Calculated properties

## C12H26Cl4N2O2Pt [#2]
r2SCAN+rVV10 results
hydrostatic pressure coefficient of the energy gap: -115 meV/GPa
calculated band-gap deformation potential dE_g/d ln V: 1.16 eV
calculated direct-gap volume deformation potential aV: 1.08 eV
incompressibility K: 10.1 GPa